At the r²SCAN level, Y4SnGeC (Cmcm, no. 63) shows an energy above the ground-state hull of 48 meV per atom, an atomisation energy per atom of 5.27 eV/atom, a DOS at the Fermi level of 0.07 per eV per atom, a bare electronic specific heat coefficient γ of 1.19 mJ/(mol K²), a theoretical density of 5.31 g/cm³ and a DFT+SOC formation energy of -0.808 eV/atom.

According to r²SCAN, Zn6Ga2Al (C2/m, no. 12) has an energy above the ground-state hull of 73 meV per atom, an atomisation energy per atom of 1.94 eV/atom, a DOS at the Fermi level of 0.25 per eV per atom, a bare electronic specific heat coefficient γ of 5.40 mJ/(mol K²) and a theoretical density of 6.30 g/cm³.

At the r²SCAN level, Ni2RuCu (P4/mmm, no. 123) shows an energy above the ground-state hull of 101 meV per atom, an atomisation energy per atom of 4.77 eV/atom, a DOS at the Fermi level of 0.80 per eV per atom, a bare electronic specific heat coefficient γ of 7.56 mJ/(mol K²) and a theoretical density of 10.16 g/cm³.

At the r²SCAN level, MgAu4 (Imma, no. 74) shows an energy above the ground-state hull of 30 meV per atom, an atomisation energy per atom of 3.38 eV/atom, a DOS at the Fermi level of 0.28 per eV per atom, a bare electronic specific heat coefficient γ of 3.25 mJ/(mol K²), a theoretical density of 15.21 g/cm³ and a DFT+SOC formation energy of -0.310 eV/atom.

At the r2SCAN+rVV10 level, Ba2PdSb2 (C2/m) shows an energy above the ground-state hull of 41 meV per atom, an atomisation energy per atom of 3.98 eV/atom, a DOS at the Fermi level of 0.49 per eV per atom, a bare electronic specific heat coefficient γ of 5.80 mJ/(mol K²), a theoretical density of 6.20 g/cm³ and a DFT+SOC formation energy of -1.079 eV/atom.

According to r2SCAN+rVV10, Y5Bi4S (I4/m, no. 87) has an energy above the ground-state hull of 54 meV per atom, an atomisation energy per atom of 4.82 eV/atom, a DOS at the Fermi level of 0.24 per eV per atom, a bare electronic specific heat coefficient γ of 5.6 mJ/(mol K²), a theoretical density of 7.48 g/cm³ and a DFT+SOC formation energy of -1.303 eV/atom.

According to r²SCAN, Ba2Zn3AlSn4 (P-4m2, no. 115) has an energy above the ground-state hull of 8 meV per atom, an atomisation energy per atom of 2.96 eV/atom, a DOS at the Fermi level of 0.19 per eV per atom, a bare electronic specific heat coefficient γ of 4.5 mJ/(mol K²), a theoretical density of 6.21 g/cm³ and a DFT+SOC formation energy of -0.448 eV/atom.

According to r²SCAN, Mg2Rh3Sb (P-3m1, no. 164) has an energy above the ground-state hull of 0.0 meV per atom, an atomisation energy per atom of 4.35 eV/atom, a DOS at the Fermi level of 0.35 per eV per atom, a bare electronic specific heat coefficient γ of 4.92 mJ/(mol K²), a theoretical density of 8.70 g/cm³ and a DFT+SOC formation energy of -0.631 eV/atom.

At the r²SCAN level, Ru2GaSn (P4/mmm, no. 123) shows an energy above the ground-state hull of 39 meV per atom, an atomisation energy per atom of 4.86 eV/atom, a DOS at the Fermi level of 0.35 per eV per atom, a bare electronic specific heat coefficient γ of 3.28 mJ/(mol K²), a theoretical density of 10.82 g/cm³ and a DFT+SOC formation energy of -0.185 eV/atom.

At the r2SCAN+rVV10 level, La6FeTe2 (P-62m, no. 189) shows an energy above the ground-state hull of 75 meV per atom, an atomisation energy per atom of 4.67 eV/atom, a DOS at the Fermi level of 0.90 per eV per atom, a bare electronic specific heat coefficient γ of 19.08 mJ/(mol K²), a theoretical density of 6.86 g/cm³ and a DFT+SOC formation energy of -0.748 eV/atom.

At the r²SCAN level, ScCu3 (Pm-3n, no. 223) shows an energy above the ground-state hull of 32 meV per atom, an atomisation energy per atom of 4.12 eV/atom, a DOS at the Fermi level of 0.05 per eV per atom, a bare electronic specific heat coefficient γ of 0.44 mJ/(mol K²) and a theoretical density of 7.07 g/cm³.

At the r²SCAN level, Y3CuSe2 (C2/m, no. 12) shows an energy above the ground-state hull of 51 meV per atom, an atomisation energy per atom of 4.96 eV/atom, a DOS at the Fermi level of 0.61 per eV per atom, a bare electronic specific heat coefficient γ of 8.64 mJ/(mol K²) and a theoretical density of 5.66 g/cm³.